DFT results

When Ba2PtO3 [Immm] is calculated with r2SCAN meta-GGA (remark: has imaginary modes), the ion-clamped dielectric constant is 5.31, the n is 2.30, the optical birefringence is 0.211, the R (below Eg) is 0.156, the αe is 14.9 Å³ per formula unit and the frequency of the highest polar LO mode is 663 cm^-1.